DFT results

r2SCAN run on MnCoPdAl [F4̄3m, cubic] finished: net magnetization = 1.12 T, Fermi-level spin polarization = 59 %
r2SCAN run on Ta2V3Fe [R-3m] finished: PDOS(EF) of tantalum 5d orbitals per eV per atom of Ta = 0.61, PDOS(EF) of vanadium 3d orbitals per eV per atom of V = 0.77, PDOS(EF) of iron 3d orbitals per eV per atom of Fe = 0.76
SevenNet-l3i5 (machine-learned potential) run on Ni₈B₃C [P422, tetragonal] finished: lowest q = 0 optical phonon frequency ν_opt (minus sign if imaginary) = -335.4 cm^-1
r2SCAN run on Mg₂ZrPd₉ [P4/mmm, tetragonal] finished: interband contribution to ε2 at 3 eV = 11, interband contribution to ε2 at 5 eV = 6.3